Simulation summary

r2SCAN+U+rVV10 run on Rb₂PbMnCl₆ (Fm-3m) finished: me* (DOS) = 1.4 m_0, effective density of states at the conduction band edge at 300 K = 4e+19 cm⁻³, splitting between the lowest CB and the next like-spin CB = 0.34 eV, hole eff. mass = 1.4 m_0, hole DOS mass mdh = 2.8 m_0, NV (300 K) = 1.2e+20 cm⁻³
hybrid DFT (HSE06) run on zinc(II) selenide (ZnSe), vacancy-Li pair (V_Zn–Li_Zn) (remark: Li_Zn–v_Zn can rearrange into a lower defect) finished: binding energy Eb for Li_Zn⁻ + V_Zn⁰ -> (Li_Zn-V_Zn)⁻ (positive if bound) = 0.38 eV, binding energy Eb for Li_Zn⁻ + V_Zn⁻ -> (Li_Zn-V_Zn)²⁻ (positive if bound) = -0.17 eV, binding energy Eb for Li_Zn⁻ + V_Zn²⁻ -> (Li_Zn-V_Zn)³⁻ (positive if bound) = -0.85 eV
MS-PBEl run on Ta4FeP (P4/mcc), Zn substituting for Fe, 1 in 4 finished: density of states within about 0.4 eV of the Fermi energy = 0.771 states/eV per atom
GFN1-xTB (tight binding) run on ordered Si₀.₅Ge₀.₁₂₅Sn₀.₃₇₅ (P2), +1.2% [001] uniaxial strain finished: frequency of the lowest Γ-point optical mode (negative values denote imaginary frequencies) = 30.68 1/cm